Calculated properties

formula  symmetry  theory  result
Ca$_3$Si$_2$As$_4$  #15  r2SCAN meta-GGA  mean on site force constant (Ca) 66 N/m; mean on site force constant (Si) 206 N/m; mean on site force constant (As) 124 N/m
TlBS$_3$  #14  r2SCAN meta-GGA  mean on site force constant (Tl) 17 N/m; mean on site force constant (B) 257 N/m; mean on site force constant (S) 182 N/m
MnGe2O6  P42/mnm  r²SCAN+U  mean on site force constant (Mn) 486 N/m; mean on site force constant (Ge) 407 N/m; mean on site force constant (O) 290 N/m
Eu$_2$H$_3$Br  #164  r2SCAN meta-GGA  mean on site force constant (Eu) 92 N/m; mean on site force constant (H) 44 N/m; mean on site force constant (Br) 47 N/m
BiGaAl$_2$S$_6$  #15  r²SCAN+rVV10  mean on site force constant (Bi) 117 N/m; mean on site force constant (Ga) 180 N/m; mean on site force constant (Al) 198 N/m; mean on site force constant (S) 139 N/m
cubic KY$_3$F$_{10}$  -  r2SCAN meta-GGA  mean on site force constant (K) 27 N/m; mean on site force constant (Y) 278 N/m; mean on site force constant (F) 103 N/m
Zn$_2$SnSiAs$_4$  #121  r2SCAN meta-GGA  mean on site force constant (Zn) 110 N/m; mean on site force constant (Sn) 159 N/m; mean on site force constant (Si) 197 N/m; mean on site force constant (As) 167 N/m
ZrW$_2$O$_8$ (zirconium tungstate)  #12  r²SCAN+rVV10  mean on site force constant (Zr) 320 N/m; mean on site force constant (W) 969 N/m; mean on site force constant (O) 276 N/m
CsRb$_2$PdF$_5$  #127  r2SCAN meta-GGA  mean on site force constant (Cs) 25 N/m; mean on site force constant (Rb) 47 N/m; mean on site force constant (Pd) 413 N/m; mean on site force constant (F) 94 N/m
Cu2MgSiS4  Pmn21  r2SCAN meta-GGA  mean on site force constant (Cu) 64 N/m; mean on site force constant (Mg) 102 N/m; mean on site force constant (Si) 289 N/m; mean on site force constant (S) 170 N/m
Y3(BO3)S3  P-1  r2SCAN meta-GGA  mean on site force constant (Y) 157 N/m; mean on site force constant (B) 620 N/m; mean on site force constant (O) 311 N/m; mean on site force constant (S) 117 N/m
CdZnTe2  I-42d  r²SCAN+rVV10  mean on site force constant (Cd) 79 N/m; mean on site force constant (Zn) 84 N/m; mean on site force constant (Te) 116 N/m